Calculated properties

## Cu3GeO2(PO4)2 [P21/m]
r²SCAN results
total spin moment: 0.00 μB/formula unit

## CoIr2 [P63/mmc]
LDA results
total spin moment: 0.00 μB/formula unit

## MoOI3 [P42/mnm]
r²SCAN+rVV10 results
total spin moment: 0.00 μB/formula unit

## ScFeAu4 [P4/mmm]
HSE06 results
remark: doubtful: the run may have ended in a false, metastable or unconverged electronic or spin state; another spin order may be lower
total spin moment: 3.54 μB/formula unit

## Co8Ni2Pt [C2/m]
SOGGA results
remark: another spin order may be lower
total spin moment: 15.19 μB/formula unit

## Mn7PbO12 [Im-3]
PBE+U results
total spin moment: 27.0 μB/formula unit

## BeMnAl2O6 [P-1]
r²SCAN results
total spin moment: 0.00 μB/formula unit

## V3(PO4)4 [P21/c]
r²SCAN+U results
total spin moment: 3.00 μB/formula unit

## Co2Pt2NiRh2 [Pm]
PBEsol results
remark: another spin order may be lower
total spin moment: 5.10 μB/formula unit

## silicon ditelluride [P21/c]
r²SCAN results
total spin moment: 0.00 μB/formula unit

## Cu2ZrF8 [I422]
PBEsol results
remark: another spin order may be lower
total spin moment: 2.00 μB/formula unit

## Y2CoAl6Si4 [R-3m]
PBE results
total spin moment: 0.00 μB/formula unit

## Cu2MnGeS4 [I-42m]
r²SCAN results
remark: other calculations of this phase find no net moment
total spin moment: 5.00 μB/formula unit

## V3CoB4 [Immm]
PBE results
total spin moment: 0.00 μB/formula unit

## TiAu2In [P4/mmm]
LDA (VWN) results
total spin moment: 0.22 μB/formula unit

## Pr2TeF4 [R-3m]
r²SCAN+rVV10 results
remark: 4f moments left out
total spin moment: 0.00 μB/formula unit

## HfZrWC3 [P3m1]
PBEsol results
total spin moment: 0.00 μB/formula unit

## PdAgGa2 [Amm2]
r²SCAN results
total spin moment: 0.00 μB/formula unit

## half-Heusler ScAuPb
r²SCAN results
total spin moment: 0.00 μB/formula unit

## Y5In3 [I4/mcm]
r²SCAN results
total spin moment: 1.09 μB/formula unit

## BaZnTi2N4 [P4/nmm]
r²SCAN+rVV10 results
total spin moment: 0.00 μB/formula unit

## HfFe3Al2 [Cmmm]
r²SCAN results
remark: doubtful: the cell isn't fully relaxed; another spin order may be lower
total spin moment: 4.51 μB/formula unit

## Heusler TiCo2Mn
PBE results
total spin moment: 4.94 μB/formula unit

## Heusler Pd2MnGe [Fm-3m]
r²SCAN results
total spin moment: 4.34 μB/formula unit